Simulation summary

[PBEsol] ZnO (P6_3mc, hexagonal): cell volume V (20 atoms) = 235.3 Å³, volume per atom = 11.77 Å³
[HSE12] FePd2Pt2 (Cm, monoclinic): cell volume V (Z = 2) = 148.2 Å³
[PBEsol] MoPt2Ni (P4/mmm, tetragonal): cell volume V = 55.90 Å³, number of atoms in the cell = 4, volume per atom = 13.98 Å³
[PBEsol] ScRhGa (Pnma, orthorhombic): cell volume V (12 atoms) = 199.3 Å³, volume per atom = 16.61 Å³
[PBEsol] HfSnO4 (R-3m): cell volume V (hexagonal axes, 18 atoms) = 197.7 Å³
[r²SCAN+U] CsFePO4 (P21): cell volume V = 469.8 Å³, number of atoms in the cell = 28, volume per atom = 16.78 Å³
[PET-OMat-S (machine-learned potential)] Mo6PtAl (Pm-3, cubic): cell volume V = 124.3 Å³, number of formula units Z = 1, volume per atom = 15.53 Å³
[MACE-MPA-0+D3(BJ) (machine-learned potential)] CaPbCdO2ICl (Cm, monoclinic): cell volume V (Z = 2) = 322.7 Å³
[r²SCAN] W2V3C5 (I-4m2, tetragonal): cell volume V = 239.5 Å³, number of atoms in the cell = 20
[PBEsol] GaAlSb2 (R3m, rhombohedral): cell volume V (hexagonal axes) = 347.5 Å³, number of formula units Z = 3
[r²SCAN] Sn2CdZnSe4 (I-42m): cell volume V = 501.3 Å³, number of atoms in the cell = 16
[BEEF-vdW] Pb3STe2 (P-3m1, trigonal): cell volume V (6 atoms) = 200.3 Å³
[PBEsol] GeSi3 (P-4m2, tetragonal): cell volume V = 82.51 Å³, number of atoms in the cell = 4
[rigid-ion Morse (force field)] ZnSnO3 (C2/m, monoclinic): cell volume V = 253.4 Å³, number of formula units Z = 4
[HSE06] Ba2Cu3AgO4 (C2/m, monoclinic): cell volume V (20 atoms) = 344.6 Å³
[HSE06] MnSc2O4 (Fd-3m, cubic): cell volume V = 688.8 Å³, number of atoms in the cell = 56
[PBEsol] InAl3P4 (Amm2, orthorhombic): cell volume V = 345.5 Å³, number of formula units Z = 2
[MACE-MPA-0 (machine-learned potential)] Sr2NiAu (P63/mmc): cell volume V (Z = 2) = 261.1 Å³, volume per atom = 32.63 Å³
[PBEsol] Zr2WSiO8 (R3m, rhombohedral): cell volume V (hexagonal axes, Z = 3) = 934.4 Å³, volume per atom = 25.96 Å³
[r²SCAN+rVV10] LaSbSe (C2/m): cell volume V (12 atoms) = 335.0 Å³
[PBE0] Tb4GaSbS9 (Aea2, orthorhombic): cell volume V (Z = 8) = 2652 Å³, volume per atom = 22.10 Å³
[SCAN] LaPbSbO6 (P312, trigonal): cell volume V = 133.7 Å³, number of atoms in the cell = 9
[PBE] SbGaN2 (P3m1): cell volume V (4 atoms) = 68.18 Å³
[r²SCAN+rVV10] MnPS4 (C2/m, monoclinic): cell volume V = 214.8 Å³, number of atoms in the cell = 12